DFT results

Q: What does r²SCAN give for the yttrium scandium oxide Y3Sc5O12 (#230)?
A: The cell volume is 2085 Å³ and the number of formula units Z is 8.

Task: estimate the TM result for the strontium palladium phosphide SrPdP (#194).
Answer: cell volume 129.7 Å³ and number of atoms in the cell 6

Task: estimate the r²SCAN+U result for the barium strontium nickel oxide BaSrNi2O6 (#187).
Answer: cell volume 125.9 Å³ and number of atoms in the cell 10

Q: What does r²SCAN+rVV10 give for W2Sn2S5Se3 (#156)?
A: The cell volume (12 atoms) is 261.1 Å³.

Q: What does PBE+U give for the potassium nickel oxide K6Ni2O5 (#12)?
A: The cell volume (26 atoms) is 520.3 Å³ and the volume per atom is 20.01 Å³.

Q: What does rVV10 give for the tin zinc telluride SnZnTe2 (#187)?
A: The cell volume is 299.5 Å³ and the number of formula units Z is 2.

Q: What does HSE12s give for Sc5SiS4 (#87)?
A: The cell volume is 361.5 Å³ and the number of atoms in the cell is 20.

Task: estimate the HSE12s result for the zirconium titanium gallium oxide ZrTi5Ga2O2 (#38).
Answer: cell volume 276.5 Å³, number of atoms in the cell 20 and volume per atom 13.82 Å³

Q: What does HSE06 give for Al4Si3GeO14 (R-3m)?
A: The cell volume (hexagonal axes, 66 atoms) is 566.6 Å³.

Task: estimate the r²SCAN result for Ca2Ga2Se2S3 (Pbca).
Answer: cell volume (Z = 8) 1783 Å³ and volume per atom 24.77 Å³

Task: estimate the r²SCAN result for the barium copper plutonium oxide Ba3Cu2PuO9 (#12).
Answer: cell volume (Z = 2) 414.6 Å³ and volume per atom 13.82 Å³

Q: What does TM give for Au7Cu intermetallic (#69)?
A: The cell volume is 526.9 Å³ and the number of formula units Z is 4.

Task: estimate the rVV10 result for Sn3Ge8Pb (#156).
Answer: cell volume (12 atoms) 353.8 Å³

Task: estimate the PET-MAD-S 1.6 (machine-learned potential) result for CdPbSSe (#187).
Answer: cell volume (8 atoms) 199.5 Å³ and volume per atom 24.94 Å³

Task: estimate the revPBE result for the magnesium tin selenide MgSnSe2 (#123).
Answer: cell volume (Z = 1) 100.9 Å³ and volume per atom 25.23 Å³

Task: estimate the r²SCAN result for the silver boride Ag3B2 (#147).
Answer: cell volume (20 atoms) 279.8 Å³

Q: What does r²SCAN give for Ta2Be3 intermetallic (#164)?
A: The cell volume is 306.8 Å³ and the number of atoms in the cell is 25.

Task: estimate the PBE result for the mercury zinc sulfide HgZn3S4 (#156).
Answer: cell volume 171.0 Å³, number of formula units Z 1 and volume per atom 21.38 Å³

Q: What does r²SCAN give for W2Nb intermetallic (#65)?
A: The cell volume (Z = 4) is 197.8 Å³.

Task: estimate the PET-OMAD-S (machine-learned potential) result for GeHf3O8 (#10).
Answer: cell volume (Z = 1) 139.6 Å³

Q: What does r²SCAN give for the cerium nickel phosphide Ce2Ni7P4 (#31)?
A: The cell volume is 353.9 Å³ and the number of formula units Z is 2.

Q: What does PET-OMat-S (machine-learned potential) give for LaCo2PtAl2 intermetallic (#66)?
A: The cell volume is 397.5 Å³ and the number of formula units Z is 4.

Task: estimate the MACE-MPA-0 (machine-learned potential) result for Sc3ZrPt2 intermetallic (#123).
Answer: cell volume (6 atoms) 117.4 Å³

Task: estimate the r²SCAN+D3 result for the neodymium nickel boride Nd3Ni13B2 (#191).
Answer: cell volume (18 atoms) 230.2 Å³